Calculated properties

| formula | space group | case | method | remark | ΔHf [eV/atom] | measured |
|---|---|---|---|---|---|---|
| tetragonal CuTiGe | No. 139 | - | r2SCAN meta-GGA | - | -0.48 | - |
| monoclinic KRbSe5 | No. 8 | - | DFT (PBEsol) | - | -0.59 | - |
| RbNaMgP2O7 | Cmc21 | - | r2SCAN meta-GGA | - | -2.61 | - |
| orthorhombic V2Si | No. 62 | - | r2SCAN meta-GGA | - | -0.54 | - |
| Sc3Pd2Al3Si | P-62m | - | TM | - | -0.71 | - |
| orthorhombic TaAlCe2N5 | No. 36 | - | r2SCAN meta-GGA | - | -1.54 | - |
| Nb3WPt4Si4 | Pm | - | WC | doubtful: it includes the strain energy of another functional's geometry | -0.71 | - |
| orthorhombic ZrHf2N | No. 65 | - | r2SCAN meta-GGA | - | -1.04 | - |
| rhombohedral Al2GaPt4La | No. 166 | - | r2SCAN meta-GGA | - | -1.05 | - |
| InCu2SnBi | C2/m | - | HSE06 hybrid DFT | - | 0.06 | - |
| HgZn3Te4 | Pmn21 | - | r2SCAN+rVV10 | - | -0.43 | - |
| LaYAs2Te2 | Pmc21 | 1 + 1 superlattice | DFT (PBEsol) | - | -1.23 | - |
| tetragonal CdPd2Y3 | No. 123 | - | DFT (PBEsol) | - | -0.70 | - |
| monoclinic ordered Rb0.5K1.5TlI3 | No. 5 | - | SOGGA | - | -1.29 | - |
| B2 AlCo | - | - | r2SCAN+D3 | - | -0.56 | formation enthalpy = -26 kcal/mol (298 K) |
| Sr2Pt2Zn3 | C2/m | - | r2SCAN meta-GGA | - | -0.68 | - |
| monoclinic AuNaCaGeS4 | No. 5 | - | PET-OMAD-S+D3(BJ) (machine-learned potential) | - | -0.97 | - |
| Na2Cd2O3 | P21/c | - | r2SCAN meta-GGA | - | -1.30 | - |
| Sr2Cu2SeSF2 | P4mm | - | r2SCAN meta-GGA | - | -2.28 | - |
| Cs4NdAc3S8 | R-3m | - | r2SCAN+rVV10 | - | -2.17 | - |
| cubic AlAuCuMg | No. 216 | - | r2SCAN meta-GGA | - | -0.35 | - |
| monoclinic HfRb2Br4I2 | No. 12 | - | DFT-LDA | doubtful: it includes the strain energy of another functional's geometry | -1.77 | - |
| orthorhombic Zn2SrO3 | No. 36 | - | r2SCAN meta-GGA | - | -2.07 | - |
| Na3OsH7 | P42/mnm | - | r2SCAN meta-GGA | - | -0.35 | - |
| SrCo2In9 | P6/mmm | - | r2SCAN meta-GGA | - | -0.16 | - |
| SrMnCoP2 | I-4m2 | - | WC | doubtful: it includes the strain energy of another functional's geometry | -0.90 | - |
| orthorhombic ordered CaSn2Se0.5S2.5 | No. 65 | - | DFT (PBEsol) | - | -1.02 | - |
| rock salt EuTe | No. 225 | - | r2SCAN, corrected for spin-orbit coupling | - | -1.96 | formation enthalpy = -389.9 kJ/mol |
| orthorhombic NiPtIr2 | No. 47 | - | DFT (PBEsol) | - | 0.08 | - |
| 8-MnP4 | - | - | r2SCAN meta-GGA | - | -0.34 | - |
| monoclinic Ti3GeO7 | No. 11 | - | r2SCAN+U | - | -2.88 | - |
| rhombohedral RhV3Hf2 | No. 166 | - | r2SCAN meta-GGA | - | -0.38 | - |